MnCo2 (P-3m1, No. 164), point defect Be_i by r2SCAN → binding energy of one added Be atom -1.87 eV, volume that one added Be atom takes up 12.0 Å³, change of the cell's net moment with one Be atom added 0.07 μB